DFT results

At the DFT-LDA level, rhombohedral SnSb<sub>2</sub>Te<sub>4</sub> (R-3m) shows a unit cell volume (hexagonal axes) of 654.8 Å³ and a number of formula units Z of 3. According to GGA-PBEsol, rhombohedral InGaO<sub>3</sub> (R32) has a unit cell volume (hexagonal axes) of 334.3 Å³ and a number of atoms in the cell of 30. According to LDA+U, Li2CaTiO4 (I-42m) has a unit cell volume of 169.0 Å³ and a number of atoms in the cell of 16. According to optB86b-vdW, BaH2 (Pnma) has a unit cell volume (12 atoms) of 216.0 Å³ and a volume per atom of 18.00 Å³. According to GGA-PBE, rhombohedral MgZnS<sub>2</sub> (R-3m) has a unit cell volume (hexagonal axes, 12 atoms) of 207.0 Å³. According to r2SCAN+D3(BJ), AlB2-type ScB<sub>2</sub> (P6/mmm) has a unit cell volume of 29.75 Å³ and a number of atoms in the cell of 3. At the r2SCAN+rVV10 level, hexagonal CsHoS<sub>2</sub> (P6<sub>3</sub>/mmc) shows a unit cell volume (8 atoms) of 225.2 Å³. At the r2SCAN+rVV10 level, trigonal ZrSSe (P-3m1) shows a unit cell volume (6 atoms) of 145.3 Å³. At the GGA-PBEsol level, rhombohedral MgHgO<sub>2</sub> (R-3m) shows a unit cell volume (hexagonal axes) of 160.0 Å³ and a number of formula units Z of 3. At the r2SCAN+rVV10 level, triclinic C<sub>6</sub>H<sub>5</sub>N<sub>2</sub>Cl (P-1) shows a unit cell volume of 313.0 Å³ and a number of formula units Z of 2. At the HSE03 level, tetragonal Ti<sub>2</sub>WSi<sub>2</sub> (P4/mbm) shows a unit cell volume of 145.6 Å³ and a number of atoms in the cell of 10. At the r2SCAN meta-GGA level, orthorhombic LaTi<sub>3</sub>Ta<sub>3</sub>N<sub>10</sub> (Amm2) shows a unit cell volume of 416.8 Å³ and a number of atoms in the cell of 34. At the r2SCAN meta-GGA level, SnWO5 (Amm2) shows a unit cell volume (Z = 2) of 194.9 Å³. According to r2SCAN meta-GGA, monoclinic Ni<sub>2</sub>GaP (P2<sub>1</sub>/c) has a unit cell volume (16 atoms) of 198.6 Å³. According to SevenNet-l3i5 (machine-learned potential), cubic MnZn (Pm-3m) (remark: not the ground state) has a unit cell volume (Z = 1) of 27.02 Å³ and a volume per atom of 13.51 Å³. At the GGA-PBEsol level, orthorhombic VRu<sub>2</sub>TaO<sub>8</sub> (Cmm2) shows a unit cell volume (24 atoms) of 250.3 Å³.